Calculated properties

| Crystal | Space group | Case | Theory | κL,a [W m-1 K-1] | Lattice thermal conductivity along the b axis [W m-1 K-1] | Lattice thermal conductivity along the c axis [W m-1 K-1] |
|---|---|---|---|---|---|---|
| lithium beryllium antimonide LiBeSb | P6₃mc, No. 186 | at 600 kelvin | DFT (r2SCAN) | 3.6 | 3.6 | 4.2 |